DFT results

| compound | symmetry | system | functional | remark | result |
|---|---|---|---|---|---|
| Cu$_2$F$_6$Y | C2/m | - | r²SCAN+U | - | Bader volume averaged over Y sites 12.1 Å3; Bader volume averaged over Cu sites 11.4 Å3; Bader volume averaged over F sites 14.5 Å3 |
| O$_5$Rb$_4$Rh | I4 | - | HSE06 hybrid DFT | - | calculated E$_{gap}$ 2.1 eV |
| RuTa$_4$Te$_4$ | C2/c | - | r2SCAN meta-GGA | - | mass per unit volume 8.48 g cm⁻³; cohesive energy (E$_{coh}$) 5.66 eV/atom; density of states at the Fermi level 0.239 per eV per atom |
| Ag2Ti2P2S11 | Pnma | (001) surface, ending in 2 S over 2 Ag | r²SCAN+rVV10 | - | E$_{surf}$ 0.2 J/m2 |
| Ba2TiO4 | P21/c | - | rev-vdW-DF2 | - | calculated direct band gap 4.37 eV |
| ordered Cd$_{0.5}$Zn$_{0.5}$S | P3m1 | - | r2SCAN meta-GGA | - | energy above the hull (EAH) 36 meV per atom; cohesive energy (E$_{coh}$) 2.97 eV/atom; mass per unit volume 4.49 g cm⁻³ |
| Ni$_3$Pt | Pmm2 | - | r2SCAN meta-GGA | - | minimum Ni–Ni interatomic distance 2.51 Å; minimum Ni–Pt interatomic distance 2.55 Å |
| AgAlBa$_2$ | P2$_1$/m | - | r2SCAN meta-GGA | - | real permittivity ε′ at 633 nm -1.8; optical dielectric constant (imaginary part, 633 nm) 15 |
| SbSe2 | Cmcm | - | r²SCAN+rVV10 | - | V$_{zz}$(Sb) -2.99 ×10²¹ V/m²; η$_Q$(Sb) 0.85; magnitude of e²qQ/h at the Sb site 39.3 MHz; position of the highest-frequency peak in the antimony NQR spectrum 10.7 MHz |
| L10 PdZn | - | - | r2SCAN meta-GGA | - | r2SCAN electron-phonon resistivity at room temperature in the lowest-resistivity direction 2.70 μΩ-cm; maximum-to-minimum directional resistivity ratio from the r²SCAN functional 1.85; phonon-limited resistivity at 77 K from the Ziman formula (r2SCAN) 0.71 μΩ-cm; temperature coefficient of resistivity (TCR) due to electron-phonon scattering at room temperature, calculated with r2SCAN 0.352 % per K; r2SCAN Drude scattering time τ at room temperature 22.8 fs; intraband plasma energy at the r2SCAN level 7.43 eV |
| ordered ferroelectric Hf$_{0.5}$Zr$_{0.5}$O$_2$ | Pc | Pt$_{i}$ diffusion, neutral charge state | r2SCAN meta-GGA | - | migration barrier along [1 0 0] 0.89 eV; upper-bound migration barrier for 2D percolation within the (0 1 0) plane 1.05 eV; three-dimensional diffusion barrier (upper limit) 1.95 eV |
| ScIn2Al | P4/mmm | - | r2SCAN meta-GGA | - | aluminum 3p occupation number per atom 2.1; mean energy of the filled aluminum 3p states measured from the Fermi level -3.58 eV |
| La$_3$N$_5$W | I4/mcm | - | r²SCAN + SOC | The undoped crystal's own electrons and holes change the coefficient by 10 μV/K or more up to 10¹⁸ per cm³ at 900 K, and the second set's often at heavier doping and lower temperature too. Those values hang on the gap, and on giving electrons and holes the same relaxation time. r2SCAN usually makes a gap too narrow. HSE06 gives these bands a gap of 1.57 eV | Seebeck coefficient α at 600 K without doping 211 μV/K; Seebeck coefficient α at 900 K without doping 190 μV/K |
| CNiRu$_2$Sc | P4/mmm | - | r2SCAN meta-GGA | - | unscreened Drude ħω_p 3.07 eV; unscreened plasma energy (minimum over polarisation directions) 1.84 eV; lowest volume plasmon energy E$_p$ 14.03 eV; opaque-surface solar absorptance α$_{sol}$ 47 %; VLT (10 nm film) 23 %; hyperbolic spectral bandwidth Δ(ħω) 0.00 eV |
| Bi$_2$Ca$_2$Se$_5$ | P$\bar{3}$m1 | bismuth antisite on the selenium site (Bi$_{Se}$), 2d position, fractional coordinates 1/3, 2/3, 0.41 | HSE06 hybrid DFT | - | (+3/-1) level relative to the valence band maximum 0.59 eV; (+3/-1) level's depth below the conduction band minimum 0.85 eV |
| C$_{12}$Cl$_{10}$S$_2$ | C2/c | - | r²SCAN+rVV10 | - | electron m* at 10° relative to [101] 1.2 m0; m$_e$*[010] 2.6 m0; electron m* at 14° relative to [10$\bar{1}$] 3.4 m0 |